compound	space group	case	method	remark	defect formation energy at mid-gap [eV]
4H-SiC	-	Ba dopant on a Si site (BaSi), Wyckoff position 2a at (0, 0, 0), chemical potentials most favourable to the defect	r2SCAN with HSE06 band edges	-	9.55
benitoite-type MgKP₃O₉	-	Li dopant on a Mg site (LiMg), Δμ at the growth limit of lowest defect ΔHf	r2SCAN with HSE06 band edges	further charges may be stable	-0.30
Cu2MgSnTe4	I-42m	Cu vacancy, in the growth that favours it most	r2SCAN+rVV10 with HSE06 band edges	-	0.21
PdP₂	#15	Se dopant on a P site (SeP), Δμ at the growth limit of lowest defect ΔHf	r2SCAN with HSE06 band edges	further charges may be stable	0.54
PtFeTi₂Sb₂	#122	Pt vacancy defect (VPt), Δμ at the growth limit of lowest defect ΔHf	r2SCAN with HSE06 band edges	further charges may be stable	1.07
In2AsP	P-4m2	P on As's site, in the growth that favours it most	r2SCAN+rVV10 with HSE06 band edges	-	0.01
stannite SnCdCu₂Se₄	#121	Cu vacancy defect (VCu), Δμ at the growth limit of lowest defect ΔHf	r2SCAN with HSE06 band edges	-	0.38
HfScCuSe₄	#74	Nb dopant on a Hf site (NbHf), Δμ at the growth limit of lowest defect ΔHf	r2SCAN with HSE06 band edges	-	1.14
AlYO₃ perovskite	-	antisite Al on the Y sublattice (AlY), Δμ at the growth limit of lowest defect ΔHf	r2SCAN with HSE06 band edges	-	2.46
Zn(NH3)CO3	Pna21	N vacancy, in equilibrium with the phases into which the crystal would decompose	r2SCAN+rVV10 with HSE06 band edges	-	3.14
TiSrO₃	#99	Li dopant on a Sr site (LiSr), Δμ at the growth limit of lowest defect ΔHf	r2SCAN with HSE06 band edges	By its imaginary polar vibration the perfect crystal would distort at 0 K, and these numbers are for the undistorted form	0.98
K2AuP	Cmcm	O on P's site, in the growth that favours it most	r2SCAN+rVV10 with HSE06 band edges	-	2.37